Calculated properties

| compound | symmetry | method | remark | result |
|---|---|---|---|---|
| ZnPt4Sr2Ge3 | P-4m2 | r2SCAN | metallic, and in good metals electrons carry most of the heat | K/G 5.67; longitudinal sound velocity 3.62 km s⁻¹; speed of sound (transverse waves) 1.37 km s⁻¹; average elastic wave velocity vm 1.55 km s⁻¹; Debye temperature TD 171 K; minimum lattice thermal conductivity 0.49 W/(m K) |
| AlZn3Ca2 | Cm | r2SCAN | - | formation energy -0.33 eV per atom |